Fe2GeI8 (C2/m) was studied in r²SCAN+U+rVV10, where its heat of formation equals -0.24 eV/atom.